Calculated properties

r²SCAN run on Ru3Ta5 in Cmmm, No. 65 finished: energy above the convex hull = 14 meV atom⁻¹, cohesive energy Ec = 7.69 eV/atom, DOS(EF) = 0.50 per eV per atom, γ_bare = 9.44 mJ/(mol K²), calculated density = 15.53 g/cm^3, ΔHf (incl. SOC) = -0.365 eV/atom
r²SCAN run on Ag2Pd6BAs in R-3, No. 148 finished: energy above the convex hull = 46 meV atom⁻¹, cohesive energy Ec = 4.15 eV/atom, DOS(EF) = 0.27 per eV per atom, γ_bare = 6.3 mJ/(mol K²), calculated density = 9.99 g/cm^3
r²SCAN run on Be17Hf2 in R-3m, No. 166 finished: energy above the convex hull = 0.0 meV atom⁻¹, cohesive energy Ec = 4.31 eV/atom, DOS(EF) = 0.16 per eV per atom, γ_bare = 7.0 mJ/(mol K²), calculated density = 4.83 g/cm^3, ΔHf (incl. SOC) = -0.244 eV/atom; vs measured: density 4.78 g/cm³ (rhombohedral, X-ray density)
r²SCAN run on Rh6SrGeAs3 in P-6m2, No. 187 finished: energy above the convex hull = 0.0 meV atom⁻¹, cohesive energy Ec = 4.97 eV/atom, DOS(EF) = 0.44 per eV per atom, γ_bare = 11.4 mJ/(mol K²), calculated density = 9.59 g/cm^3
r²SCAN run on Pt4RhMg5 in P4/mmm, No. 123 finished: energy above the convex hull = 25 meV atom⁻¹, cohesive energy Ec = 4.49 eV/atom, DOS(EF) = 0.30 per eV per atom, γ_bare = 7.0 mJ/(mol K²), calculated density = 10.94 g/cm^3, ΔHf (incl. SOC) = -0.786 eV/atom
r²SCAN+rVV10 run on Sr2AuAs2 in C2/m finished: energy above the convex hull = 80 meV atom⁻¹, cohesive energy Ec = 3.84 eV/atom, DOS(EF) = 0.05 per eV per atom, γ_bare = 0.55 mJ/(mol K²), calculated density = 6.61 g/cm^3, ΔHf (incl. SOC) = -1.075 eV/atom
r²SCAN run on AuGe13Si17P in P1, No. 1 finished: energy above the convex hull = 57 meV atom⁻¹, cohesive energy Ec = 4.23 eV/atom, DOS(EF) = 0.11 per eV per atom, γ_bare = 8.0 mJ/(mol K²), calculated density = 4.05 g/cm^3, ΔHf (incl. SOC) = 0.031 eV/atom
r²SCAN run on CuPt7 in Fm-3m, No. 225 finished: energy above the convex hull = 0.0 meV atom⁻¹, cohesive energy Ec = 5.54 eV/atom, DOS(EF) = 1.16 per eV per atom, γ_bare = 21.92 mJ/(mol K²), calculated density = 19.96 g/cm^3, ΔHf (incl. SOC) = -0.081 eV/atom; vs measured: density 19.958 g/cm³ (kitagohaite, Ca7Ge type, calculated from X-ray cell)